SrBi2O4 in C2/m, at 300 K by r2SCAN+rVV10 => median group velocity of heat-carrying phonons along the direction of highest thermal conductivity 1.8 km s⁻¹, median τ of heat-carrying phonons along the κ_max direction 4.9 ps
hexagonal strontium sulfate in P6_422, at T = 600 K by r2SCAN => median vg (heat carriers) 2.6 km s⁻¹
monoclinic TlBS3 in P2_1/c, at T = 300 K by r2SCAN => median group velocity of heat-carrying phonons along the direction of highest thermal conductivity 1.7 km s⁻¹, median τ of heat-carrying phonons along the κ_max direction 1.3 ps
orthorhombic iridium tetrafluoride in Fdd2, at T = 600 K by r2SCAN => median group velocity of heat-carrying phonons along the direction of highest thermal conductivity 1.8 km s⁻¹, median τ of heat-carrying phonons along the κ_max direction 7.2 ps